Computed values

Formula, Space group, Case, Functional, Remark, Result
Ti2Rh, I4/mmm, +0.5% biaxial strain in the (100) plane, DFT (PBEsol), -, lowest zone-center optical phonon frequency (negative if imaginary) 174.7 cm^-1
Sc2InGaN4, C2/m, -, HSE06 hybrid DFT, -, calculated VBM–CBM gap 2.93 eV
Pm-3m FeCo(110) on Imma SiB3(110), -, -, r2SCAN+rVV10, -, shortest nearest-neighbor distance across the interface 2.00 Å; potential step due to the interface dipole 0.79 eV
Cr3Co(110) slab, Pm-3n, "outermost layer a half-occupied layer of Cr, subsurface Cr and Co", r2SCAN meta-GGA, -, work function 3.81 eV
CrAsTe, Pca2_1, -, r2SCAN meta-GGA, -, effective mass of holes in the b direction 0.28 m0; mh* (∥ a) 0.35 m0; hole effective mass along the c axis 0.53 m0
L12 AuCu3, -, "Mg substituting for Cu (Mg_Cu), 4.17% Mg-doped", DFT (PBEsol), doubtful, density of states N(E) averaged over approximately EF ± 0.4 eV 0.303 states/eV per atom
K3NpO4(OH)2·2H2O, P2_1/c, -, r2SCAN meta-GGA, -, root-mean-square displacement of K along one axis at 0 K 0.063 Å; root-mean-square displacement of Np along one axis at 0 K 0.032 Å; root-mean-square displacement of O along one axis at 0 K 0.071 Å; root-mean-square displacement of H along one axis at 0 K 0.132 Å
Cu3SnP7, P21/m, -, r2SCAN meta-GGA, -, valence-band separation Ev1 − Ev2 0.24 eV
Rb2PdC2(10-10) slab, P-3m1, "outermost layer Rb, subsurface PdC2, from the bulk band edges", HSE06 hybrid DFT, -, conduction band minimum below the vacuum level 0.22 eV
CsRbSeS, P3m1, -, r2SCAN+rVV10, -, conduction-band density-of-states effective mass 0.62 m0; Nc at room temperature 1.2e+19 cm⁻³; energy difference between the first and second conduction bands 2.20 eV; hole effective mass 2.4 m0; valence band DOS mass 6.2 m0; Nv at room temperature 3.9e+20 cm⁻³
Mg2NiH4, C2/c, electrons, HSE06 with spin–orbit coupling, -, Seebeck coefficient at 900 K and a carrier concentration of 1e+18 cm⁻³ -701 uV/K; Seebeck coefficient at 900 K and a carrier concentration of 1e+19 cm⁻³ -503 uV/K; Seebeck coefficient at 900 K and a carrier concentration of 1e+20 cm⁻³ -308 uV/K; Seebeck coefficient at 900 K and a carrier concentration of 1e+21 cm⁻³ -139 uV/K
Sr3WS6, C2/m, -, WC, doubtful, direction-averaged hole mass mh (harmonic mean) 0.460 m0
Mg3TeSe2, Cc, N substituting for Te (N_Te), r2SCAN+rVV10 with HSE06 band edges, further charges may be stable, free-to-bound emission linewidth at room temperature (electron capture in charge state 0) 0.40 eV
CoMoCu, P4/nmm, -, PET-OMat-S (machine-learned potential), -, ΔEf 0.16 eV atom⁻¹
TiS3(001) grown on ThCu2P2(0001), -, -, r2SCAN+rVV10 with HSE06 band edges, -, valence band offset ΔEv (positive if lower in ThCu2P2) -0.72 eV; conduction band offset ΔEc (positive if lower in ThCu2P2) 0.02 eV
TiRhPdZn, I-4m2, -, r2SCAN meta-GGA, -, ε2 at 3 eV excluding the intraband (Drude) term 22; ε2 at 5 eV excluding the intraband (Drude) term 7.4